Within DFT-HSE06, a pair made of Zn on the Ga site and the O vacancy in InGaZnO₄ in #10 (modeled as an ordered alloy) (remark: shallow levels aren't counted) is found to have a highest stable q of 1 e and a min. stable charge state of -1 e.